Sr2CaAl9 (R-3m, no. 166) by DFT (r2SCAN) -> formation energy per atom -0.2 eV/atom
Ca5Pb4Al (P4/mmm) by DFT (LDA) (remark: doubtful: it includes the strain energy of another functional's geometry) -> formation energy per atom -0.5 eV/atom
Sr2LaBiO6 (R-3, no. 148) by DFT (r2SCAN) -> formation energy per atom -2.6 eV/atom
fluorite-type terbium dioxide by MACE-MPA-0 (a learned potential that was trained on PBE), at its own relaxed structure and not DFT's (remark: in space group I4/mmm) -> formation energy per atom -2.7 eV/atom [measured: formation enthalpy = -972 kJ/mol (fluorite)]
zirconium(IV) nitride (R-3m, no. 166) by AM05 -> formation energy per atom -1.8 eV/atom
RbPbTbCl6 (P-31c, no. 163) by r2SCAN+rVV10 -> formation energy per atom -2.2 eV/atom
Na2La2AsCl5 (I4/mmm, no. 139) by rev-vdW-DF2 -> formation energy per atom -1.9 eV/atom
Mn2CoGa (Fm-3m, no. 225) by DFT (r2SCAN) -> formation energy per atom -0.3 eV/atom
HHgOF (Pnma, no. 62) by TPSS (remark: doubtful: it includes the strain energy of another functional's geometry) -> formation energy per atom -0.9 eV/atom
TaNb2W (P4/mmm) by DFT (r2SCAN) -> formation energy per atom 0.0 eV/atom
BiGaSe3 (Ama2) by r2SCAN+rVV10 -> formation energy per atom -0.5 eV/atom
defect chalcopyrite cadmium thiogallate (I-4, no. 82) by DFT (r2SCAN) -> formation energy per atom -0.8 eV/atom